| compound | symmetry | case | method | result |
|---|---|---|---|---|
| vanadium metal (V) | Im-3m, no. 229 | (001) biaxial strain, ε = +0.5% | DFT (PBEsol) | resistivity times mean free path, ρλ (in the basal plane) 3.406 10⁻¹⁶ Ω m²; resistivity times mean free path, ρλ (along c) 3.351 10⁻¹⁶ Ω m²; energy relative to the unstrained cell 0.457 meV/atom; mean in-plane stress, positive in tension 1.221 GPa |
| face-centered cubic lanthanum metal | - | (001) biaxial strain, ε = +1% | DFT (PBE) | resistivity times mean free path, ρλ (in the basal plane) 8.064 10⁻¹⁶ Ω m²; resistivity times mean free path, ρλ (along c) 8.010 10⁻¹⁶ Ω m²; mean in-plane stress, positive in tension 0.362 GPa |